DFT results

* CsTmZnSe₃ (space group Cmcm): r2SCAN+rVV10 unit cell volume (Z = 4) 693.8 Å³
* PdAgZnTl (space group F4̄3m): mBEEF unit cell volume 279.6 Å³, number of formula units Z 4
* CsC6 (space group P63/mmc): r²SCAN unit-cell volume 190.1 Å³, number of formula units Z 2
* Bi₂OS₂ (space group P4/nmm): HSE06+D3 unit cell volume 215.5 Å³, number of atoms in the cell 10, volume per atom 21.55 Å³
* LuAlNb2O8 (space group Cm): GGA-PBEsol volume of the unit cell 318.0 Å³, number of atoms in the cell 24
* PbCdSn₂Sb₄ (space group I4̄): GGA-PBEsol unit cell volume 594.7 Å³, number of atoms in the cell 16
* SrTiH₄ (space group R3̄m): r²SCAN conventional cell volume (hexagonal axes) 192.5 Å³, number of atoms in the cell 18
* CdZnGe₂As₄ (space group I4̄): r²SCAN conventional cell volume 382.1 Å³, number of formula units Z 2
* EuSb₂F₁₂ (space group C2): r2SCAN+rVV10 unit-cell volume 444.6 Å³, number of atoms in the cell 30
* Mg₅Al₂Sn (space group I4/mcm): r²SCAN unit cell volume 703.7 Å³, number of formula units Z 4, volume per atom 21.99 Å³
* MnP-type VAs (space group Pnma): GGA-PBEsol volume of the conventional unit cell 117.6 Å³, number of atoms in the cell 8
* ZrNb₃AlN₅ (space group Imm2): GGA-PBEsol volume of the unit cell 207.2 Å³, number of atoms in the cell 20
* InNaO (space group P4/mmm): GGA-PBE unit cell volume 53.24 Å³, number of atoms in the cell 3
* ScCoC₂ (space group P4/nmm): SOGGA unit cell volume (Z = 2) 78.14 Å³, volume per atom 9.768 Å³
* Li₂BaO₂ (space group P3̄m1): GGA-PBEsol unit cell volume (5 atoms) 67.56 Å³, volume per atom 13.51 Å³
* GdPdAl (space group Pnma): PET-OMat-S (machine-learned potential) conventional cell volume 246.8 Å³, number of atoms in the cell 12
* ε-Ni₃N: PET-OMat-S (machine-learned potential) unit-cell volume 78.73 Å³, number of formula units Z 2
* Cs₂PbSn (space group Pnn2): r2SCAN+rVV10 cell volume V 789.3 Å³, number of formula units Z 4
* Hf₄Al₂CF (space group P3̄m1): MS-PBEl volume of the conventional unit cell 133.9 Å³, number of atoms in the cell 8
* TlAgTe₂ (space group I4̄m2): GGA-PBE cell volume 268.9 Å³, number of formula units Z 2, volume per atom 33.61 Å³
* chalcopyrite AgGaS2 (space group I-42d): r2SCAN+rVV10 unit-cell volume 339.4 Å³, number of formula units Z 4, volume per atom 21.21 Å³
* Na₂SnOTe (space group Immm): r²SCAN conventional cell volume 502.6 Å³, number of atoms in the cell 20
* Dy₂MgTiO₆ (space group Pm): r²SCAN unit cell volume 127.9 Å³, number of atoms in the cell 10
* La₂SnSe₅ (space group Pbam): GGA-PBEsol unit-cell volume 396.5 Å³, number of atoms in the cell 16
* MgZnIn₄O₈ (space group F4̄3m): r²SCAN volume of the unit cell 713.3 Å³, number of formula units Z 4
* U₄Hf₃P₈ (space group R3̄m): r²SCAN conventional cell volume (hexagonal axes) 964.8 Å³, number of formula units Z 3
* AlSe (space group R-3m): rev-vdW-DF2 unit cell volume (hexagonal axes) 303.5 Å³, number of atoms in the cell 12
* Cu₆InAuS₄ (space group R3̄): GGA-PBEsol volume of the unit cell (hexagonal axes, 36 atoms) 579.0 Å³
* HfRhPtAu (space group Pmmm): PET-OMAD-S (machine-learned potential) unit cell volume (4 atoms) 63.37 Å³
* La₂CoNiSe₆ (space group R3̄): r²SCAN volume of the unit cell (hexagonal axes) 646.8 Å³, number of atoms in the cell 30
* InGaAl₂O₆ (space group Cm): r²SCAN unit cell volume (20 atoms) 217.6 Å³
* Mg₂CoO₃ (space group Immm): PBE+U unit cell volume 115.6 Å³, number of atoms in the cell 12